First-principles data

When SrIrPdSn2 in P4/nmm is calculated with r²SCAN, the convex hull distance ΔE_hull is 12 meV atom⁻¹, the E_coh is 4.55 eV per atom, the N(EF) is 0.34 per eV per atom, the bare Sommerfeld coefficient is 4.05 mJ/(mol K²), the calculated density is 9.18 g cm⁻³ and the DFT+SOC formation energy is -0.625 eV per atom.
We ran r2SCAN+rVV10 on AgCuGa2Te2Se2 in C2 and found that its vibrational contribution to the entropy at 50 K is 56.0 J/(mol K), its vibrational contribution to the entropy at 100 K is 134.4 J/(mol K), its vibrational contribution to the entropy at 200 K is 248.8 J/(mol K), its vibrational contribution to the entropy at 298 K is 324.0 J/(mol K), its vibrational contribution to the entropy at 600 K is 460.0 J/(mol K) and its vibrational contribution to the entropy at 1000 K is 561.6 J/(mol K).
When Ca2W2N5 in C2/m is calculated with r²SCAN, the convex hull distance ΔE_hull is 66 meV atom⁻¹, the E_coh is 5.83 eV per atom, the N(EF) is 0.15 per eV per atom, the bare Sommerfeld coefficient is 3.24 mJ/(mol K²), the calculated density is 6.58 g cm⁻³ and the DFT+SOC formation energy is -0.924 eV per atom.
We ran r²SCAN on Mg2NiPt in Cmmm and found that its convex hull distance ΔE_hull is 72 meV atom⁻¹, its E_coh is 3.94 eV per atom, its N(EF) is 0.24 per eV per atom, its bare Sommerfeld coefficient is 2.24 mJ/(mol K²), its calculated density is 8.56 g cm⁻³ and its DFT+SOC formation energy is -0.485 eV per atom.
We ran r2SCAN+rVV10 on Ba3InP in C2/m and found that its convex hull distance ΔE_hull is 65 meV atom⁻¹, its E_coh is 3.39 eV per atom, its N(EF) is 0.42 per eV per atom, its bare Sommerfeld coefficient is 4.95 mJ/(mol K²) and its calculated density is 4.49 g cm⁻³.
We ran PBEsol+DMFT on CoPtSe4 in P2/m (-1.5% uniaxial strain along [010]) and found that its electronic specific heat coefficient is 4.446 mJ/(mol K²).
When YIrAsO in P4/nmm is calculated with r²SCAN, the convex hull distance ΔE_hull is 46 meV atom⁻¹, the E_coh is 6.25 eV per atom, the N(EF) is 0.25 per eV per atom, the bare Sommerfeld coefficient is 2.32 mJ/(mol K²), the calculated density is 9.45 g cm⁻³ and the DFT+SOC formation energy is -1.995 eV per atom.
When Ti3N in P6_322 is calculated with r²SCAN, the convex hull distance ΔE_hull is 14 meV atom⁻¹, the E_coh is 5.79 eV per atom, the N(EF) is 0.35 per eV per atom, the bare Sommerfeld coefficient is 3.28 mJ/(mol K²) and the calculated density is 4.75 g cm⁻³.